Computed values

orthorhombic ScOs3B4 (scandium osmium boride) in Cmcm, #63 by a learned potential, quasi-harmonic to first order, on a structure that the potential relaxed and DFT didn't → α_c (300 K, MLIP) 5.0 ×10⁻⁶ K⁻¹